DFT results

GGA-PBEsol run on ScZrN2 (scandium zirconium nitride) (space group P4/mmm, no. 123) finished: conventional cell volume = 45.78 Å³, number of atoms in the cell = 4
GGA-PBEsol run on ZrGe2O6 (space group P-31m, no. 162) finished: conventional cell volume = 94.36 Å³, number of formula units Z = 1, volume per atom = 10.48 Å³
GGA-PBE run on NiPdSi2 (nickel palladium silicide) (space group P2_1/m, no. 11) finished: conventional cell volume (Z = 2) = 109.5 Å³, volume per atom = 13.68 Å³
HSE run on post-perovskite NaZnF3 (space group Cmcm) finished: conventional cell volume (20 atoms) = 232.4 Å³
r2SCAN+U run on Y2CoTiO6 (yttrium cobalt titanium oxide) (space group P2_1/m, no. 11) finished: conventional cell volume (20 atoms) = 228.2 Å³, volume per atom = 11.41 Å³
r²SCAN run on Co2Ni6Cu2H5 (cobalt nickel copper hydride) (space group R-3m, no. 166) finished: conventional cell volume (hexagonal axes) = 354.1 Å³, number of atoms in the cell = 45
GGA-PBEsol run on Ru2NiPdSi2 (space group P4/mmm) finished: conventional cell volume = 75.54 Å³, number of atoms in the cell = 6
optB88-vdW run on SnGeSeTe (space group P21/m) finished: conventional cell volume (8 atoms) = 232.6 Å³, volume per atom = 29.07 Å³
GGA-PBEsol run on ordered Al0.75Ga0.25P (space group P-43m, no. 215) finished: conventional cell volume (8 atoms) = 163.1 Å³, volume per atom = 20.39 Å³
r²SCAN run on YZrSb (space group I4/mmm) finished: conventional cell volume (12 atoms) = 304.7 Å³
HSEsol run on Zn23Be8PdTe32 (zinc beryllium palladium telluride) (space group C2, no. 5) finished: conventional cell volume (128 atoms) = 3359 Å³
r²SCAN run on Rh3Sn2Bi (space group P-62m) finished: conventional cell volume = 243.1 Å³, number of formula units Z = 2
r2SCAN+U run on Li7Fe9O16 (lithium iron oxide) (space group P222, no. 16) finished: conventional cell volume (Z = 1) = 291.8 Å³
r²SCAN run on Mo3Si (space group Fm-3m) finished: conventional cell volume = 235.8 Å³, number of atoms in the cell = 16, volume per atom = 14.74 Å³
GGA-PBE run on BaAl2HfO6 (barium aluminum hafnium oxide) (space group P4/mmm, no. 123) finished: conventional cell volume (Z = 1) = 107.5 Å³
GGA-PBE run on Co-Cu-Sn-Bi compound CoCuSnBi (space group P3m1, no. 156) finished: conventional cell volume (Z = 1) = 77.25 Å³
r²SCAN run on Cs4NaSnWO3F9 (space group R3m) finished: conventional cell volume (hexagonal axes) = 1051 Å³, number of formula units Z = 3
GFN1-xTB (tight binding) run on W3Se5Te (space group Cm, no. 8) (remark: doubtful: it relaxed to a cell whose proportions differ from the given one's by over 8%) finished: conventional cell volume = 339.8 Å³, number of atoms in the cell = 18
r²SCAN run on SnF3 (tin fluoride) (space group Fm-3m, no. 225) finished: conventional cell volume = 659.0 Å³, number of atoms in the cell = 32, volume per atom = 20.59 Å³
GGA-PBEsol run on Al5N4P (space group Imm2, no. 44) finished: conventional cell volume (Z = 2) = 238.6 Å³
MACE-MPA-0 (machine-learned potential) run on YScO3 (space group R3c) finished: conventional cell volume (hexagonal axes) = 396.3 Å³, number of atoms in the cell = 30, volume per atom = 13.21 Å³
GGA-PBEsol run on K2LiAgTiS4 (space group P1, no. 1) finished: conventional cell volume = 428.3 Å³, number of atoms in the cell = 18
GGA-PBEsol run on CaMgSb (calcium magnesium antimonide) (space group I4/mmm, no. 139) finished: conventional cell volume = 312.9 Å³, number of atoms in the cell = 12
BEEF-vdW run on Ti-Ni-Pt compound TiNiPt5 (space group P4/mmm, no. 123) finished: conventional cell volume (7 atoms) = 112.4 Å³
r²SCAN run on Ta3Si (tantalum silicide) (space group I-4, no. 82) finished: conventional cell volume (Z = 8) = 538.0 Å³
MS-B86bl run on Y-Hf-Al compound YHf2Al6 (space group P6/mmm, no. 191) finished: conventional cell volume = 167.6 Å³, number of atoms in the cell = 9
r2SCAN+U run on Al3VO6 (aluminum vanadium oxide) (space group R3, no. 146) finished: conventional cell volume (hexagonal axes, Z = 3) = 268.2 Å³
PET-OMAD-S (machine-learned potential) run on CaRuN (calcium ruthenium nitride) (space group P4_2/mmc, no. 131) finished: conventional cell volume = 92.01 Å³, number of formula units Z = 2, volume per atom = 15.34 Å³
BEEF-vdW run on Al2ZrN2 (space group C2/m) finished: conventional cell volume (10 atoms) = 118.1 Å³
GGA-PBEsol run on ordered In0.75Ga0.25P0.5As0.5 (space group Pmm2, no. 25) finished: conventional cell volume = 202.8 Å³, number of atoms in the cell = 8
GGA-PBEsol run on NbTi3O8 (niobium titanium oxide) (space group Immm, no. 71) finished: conventional cell volume = 256.9 Å³, number of formula units Z = 2
r2SCANh run on CdSn3GeTe3Se2 (space group P3m1) finished: conventional cell volume = 303.2 Å³, number of atoms in the cell = 10